rhombohedral Al2 P1 Sb1 [R3m] by r²SCAN => density 3.465 g/cm³, mean distance to the nearest neighbour 2.468 Å, lattice constant a 4.116 Å, lattice constant c 40.52 Å, mean distance from the Al site to its 4 nearest neighbours 2.528 Å